We ran r2SCAN+rVV10 on intermetallic Lu2Cu2In in P4/mbm and found that its unit cell volume is 195.0 Å³, its number of formula units Z is 2 and its volume per atom is 19.50 Å³.

We ran DFT (r2SCAN) on the lutetium zirconium nitride Lu9Zr10N20 in R-3m and found that its cell volume V (hexagonal axes) is 1481 Å³, its number of formula units Z is 3 and its volume per atom is 12.66 Å³.

When the zirconium ruthenium silicide ZrRu4Si3 in P4/mmm is calculated with TM, the unit-cell volume (8 atoms) is 107.8 Å³.

When TiCeO2S in P4/mmm is calculated with DFT (PBE), the cell volume is 75.32 Å³ and the number of formula units Z is 1.

We ran DFT (r2SCAN) on Mg2Hf5S8 in P2/m and found that its unit cell volume is 273.6 Å³ and its number of atoms in the cell is 15.

We ran HSE06+D3 on Pb2Bi2Se4S in P-3m1 and found that its unit-cell volume is 242.9 Å³ and its number of atoms in the cell is 9.

We ran DFT (r2SCAN) on GdCo3Be2 in P6/mmm and found that its cell volume (6 atoms) is 74.82 Å³.

When SnS in Pnma is calculated with DFT (LDA), the volume of the conventional unit cell is 184.9 Å³ and the number of formula units Z is 4.

We ran DFT (PBEsol) on intermetallic CrCoGa in I4mm and found that its unit cell volume (6 atoms) is 69.04 Å³.

When V6O13 in Cm is calculated with r2SCAN+U, the conventional cell volume is 435.5 Å³ and the number of atoms in the cell is 38.

When Ni2KTeS in I4mm is calculated with DFT (r2SCAN), the volume of the conventional unit cell (Z = 2) is 208.1 Å³.

When nickel germanide in P63/mmc is calculated with MS2, the cell volume is 54.17 Å³ and the number of formula units Z is 2.